Computed values

La5Mg8Sn8 (C2/m) was studied in r²SCAN, where its ΔE_hull equals 1 meV per atom, its energy of cohesion equals 3.47 eV atom⁻¹, its density of states at the Fermi level equals 0.32 per eV per atom, its unenhanced Sommerfeld coefficient γ equals 15.8 mJ/(mol K²), its density ρ equals 5.13 g/cm3 and its formation enthalpy with spin-orbit coupling equals -0.640 eV atom⁻¹. Within r²SCAN, Cu3Ni5Zn3 (P1) is found to have a ΔE_hull of 58 meV per atom, an energy of cohesion of 3.66 eV atom⁻¹, a density of states at the Fermi level of 0.56 per eV per atom, an unenhanced Sommerfeld coefficient γ of 14.5 mJ/(mol K²) and a density ρ of 9.05 g/cm3.